Computed values

In2Al2Se3Te3 in Pm | PBE+D3(BJ) | unit-cell volume (10 atoms) 269.5 Å³ | volume per atom 26.95 Å³